Calculated properties

We ran r2SCAN + spin-orbit coupling on RbLi2Be2H7 (space group Pnma, no. 62) and found that its valence spin splitting is 0.00 meV, its valence spin splitting coefficient α is 0.00 eV Å, its conduction spin splitting is 0.00 meV and its conduction spin splitting coefficient α is 0.00 eV Å.
We ran r2SCAN + spin-orbit coupling on FrAgCl2 (space group Cmcm, no. 63) and found that its valence spin splitting is 0.00 meV, its valence spin splitting coefficient α is 0.00 eV Å, its conduction spin splitting is 0.00 meV and its conduction spin splitting coefficient α is 0.00 eV Å.
We ran r2SCAN + spin-orbit coupling on C10H18O4Pb (space group P-1) and found that its valence spin splitting is 0.00 meV, its valence spin splitting coefficient α is 0.00 eV Å, its conduction spin splitting is 0.00 meV and its conduction spin splitting coefficient α is 0.00 eV Å.
When theta-aluminum oxide is calculated with r2SCAN + spin-orbit coupling, the valence spin splitting is 0.00 meV, the valence spin splitting coefficient α is 0.00 eV Å, the conduction spin splitting is 0.00 meV and the conduction spin splitting coefficient α is 0.00 eV Å.
When PbTiF6 (space group R-3m) is calculated with r2SCAN + spin-orbit coupling, the valence spin splitting is 0.00 meV, the valence spin splitting coefficient α is 0.00 eV Å, the conduction split off energy is 0.15 eV, the conduction spin splitting is 0.00 meV and the conduction spin splitting coefficient α is 0.00 eV Å.
When Li4Ce3Se8 (space group R-3m, no. 166) is calculated with r2SCAN + spin-orbit coupling, the valence spin splitting is 0.00 meV, the valence spin splitting coefficient α is 0.00 eV Å, the conduction spin splitting is 0.00 meV and the conduction spin splitting coefficient α is 0.00 eV Å.
When KTlZn2Cl8 (space group C2/m) is calculated with r2SCAN + spin-orbit coupling, the valence spin splitting is 0.00 meV, the valence spin splitting coefficient α is 0.00 eV Å, the conduction spin splitting is 0.00 meV and the conduction spin splitting coefficient α is 0.00 eV Å.
We ran r2SCAN + spin-orbit coupling on Tl2AgCuS2 (space group Ibam, no. 72) and found that its valence spin splitting is 0.00 meV, its valence spin splitting coefficient α is 0.00 eV Å, its conduction spin splitting is 0.00 meV and its conduction spin splitting coefficient α is 0.00 eV Å.
We ran r2SCAN + spin-orbit coupling on RbGa(SeO3)(SeO4) (space group R-3m, no. 166) and found that its valence spin splitting is 0.00 meV, its valence spin splitting coefficient α is 0.00 eV Å, its conduction spin splitting is 0.00 meV and its conduction spin splitting coefficient α is 0.00 eV Å.
We ran r2SCAN + spin-orbit coupling on Lu2ZnO4 (space group C2/m, no. 12) and found that its valence spin splitting is 0.00 meV, its valence spin splitting coefficient α is 0.00 eV Å, its conduction spin splitting is 0.00 meV and its conduction spin splitting coefficient α is 0.00 eV Å.
When La2CuScTe5 (space group Cmc21, no. 36) is calculated with r2SCAN + spin-orbit coupling, the valence spin splitting is 18 meV, the valence spin splitting coefficient α is 0.46 eV Å, the conduction spin splitting is 10 meV and the conduction spin splitting coefficient α is 0.18 eV Å.
When KH2Cl3 (space group C2/c, no. 15) is calculated with r2SCAN + spin-orbit coupling, the valence spin splitting is 0.00 meV, the valence spin splitting coefficient α is 0.00 eV Å, the conduction spin splitting is 0.00 meV and the conduction spin splitting coefficient α is 0.00 eV Å.
When C8HCsN4O2 (space group P-1) is calculated with r2SCAN + spin-orbit coupling, the valence spin splitting is 0.00 meV, the valence spin splitting coefficient α is 0.00 eV Å, the conduction spin splitting is 0.00 meV and the conduction spin splitting coefficient α is 0.00 eV Å.
We ran r2SCAN + spin-orbit coupling on Li2P2Se6 (space group C2/m) and found that its valence spin splitting is 0.00 meV, its valence spin splitting coefficient α is 0.00 eV Å, its conduction spin splitting is 0.00 meV and its conduction spin splitting coefficient α is 0.00 eV Å.
We ran r2SCAN + spin-orbit coupling on NaBaPO4 (space group P3m1, no. 156) and found that its valence spin splitting is 0.00 meV and its conduction spin splitting is 0.00 meV.
We ran r2SCAN + spin-orbit coupling on Ba2As3O6Br (space group P21/m, no. 11) and found that its valence spin splitting is 0.00 meV, its valence spin splitting coefficient α is 0.00 eV Å, its conduction spin splitting is 0.00 meV and its conduction spin splitting coefficient α is 0.00 eV Å.
We ran r2SCAN + spin-orbit coupling on C13H15Cl2NO (space group P21) and found that its valence spin splitting is 0.00 meV and its conduction spin splitting is 0.00 meV.
We ran r2SCAN + spin-orbit coupling on Ba5(AsO4)2(SO4)S (space group Pm) and found that its valence spin splitting is 0.00 meV and its conduction spin splitting is 0.00 meV.
We ran r2SCAN + spin-orbit coupling on CdSnSbP (space group Cc, no. 9) and found that its valence spin splitting is 32 meV, its valence spin splitting coefficient α is 2.1 eV Å, its conduction spin splitting is 32 meV and its conduction spin splitting coefficient α is 2.3 eV Å.
When zinc succinate (space group C2, no. 5) is calculated with r2SCAN + spin-orbit coupling, the valence spin splitting is 0.00 meV and the conduction spin splitting is 1 meV.
When C10H18O10Sr (space group P-1, no. 2) is calculated with r2SCAN + spin-orbit coupling, the valence spin splitting is 0.00 meV, the valence spin splitting coefficient α is 0.00 eV Å, the conduction spin splitting is 0.00 meV and the conduction spin splitting coefficient α is 0.00 eV Å.
We ran r2SCAN + spin-orbit coupling on Ag2Ga2Se3S (space group C2, no. 5) and found that its valence spin splitting is 21 meV, its valence spin splitting coefficient α is 0.33 eV Å, its conduction spin splitting is 1 meV and its conduction spin splitting coefficient α is 0.10 eV Å.
We ran r2SCAN + spin-orbit coupling on TlMgSbS3 (space group P21/m, no. 11) and found that its valence spin splitting is 0.00 meV, its valence spin splitting coefficient α is 0.00 eV Å, its conduction spin splitting is 0.00 meV and its conduction spin splitting coefficient α is 0.00 eV Å.
When indium monotelluride (space group R-3m, no. 166) is calculated with r2SCAN + spin-orbit coupling, the valence spin splitting is 0.00 meV, the valence spin splitting coefficient α is 0.00 eV Å, the conduction spin splitting is 0.00 meV and the conduction spin splitting coefficient α is 0.00 eV Å.